Pb3Ge5 (P3m1) was studied in MS2, where its cell volume equals 234.0 Å³ and its number of formula units Z equals 1. Within DFT (PBE), GeZnSSe (Pmm2) is found to have a cell volume (Z = 1) of 84.88 Å³. Within DFT (r2SCAN), Ca2Y3Si3 (P63/mcm) is found to have a cell volume of 408.0 Å³, a number of atoms in the cell of 16 and a volume per atom of 25.50 Å³. Ga13N2 (R-3m) was studied in PET-OMat-S (machine-learned potential), where its cell volume (hexagonal axes, Z = 3) equals 921.5 Å³. Within WC, AuAl (P4/nmm) is found to have a cell volume of 66.96 Å³ and a number of atoms in the cell of 4. Within r²SCAN+rVV10, TiNbTe4 (P2/m) is found to have a cell volume (6 atoms) of 163.4 Å³. Sc2C (P-3m1) was studied in optPBE-vdW, where its cell volume equals 54.18 Å³, its number of atoms in the cell equals 3 and its volume per atom equals 18.06 Å³. V2Rh3Pt (Cmmm) was studied in MACE-MPA-0 (machine-learned potential), where its cell volume equals 169.8 Å³ and its number of atoms in the cell equals 12.